Simulation summary

DFT (r2SCAN) run on Ta2NbTe4 (Pm) finished: density of states within about 0.4 eV of the Fermi energy = 0.388 states/eV per atom